Simulation summary

VASP (PBEsol with hybrid band edges) predicts that zinc-doped GaP with a dopant concentration of 10^16.8 cm⁻³, annealed at 500 °C after growth at 850 °C, an anion share of 0 and a hydrogen partial pressure of 10^−2 bar has a log10 of the holes per cm³ of 16.78, a log10 of the compensating charge per cm³ of 12.1, a log10 of the solubility per cm³ of 18.55 and a supersaturation of -0.755 eV.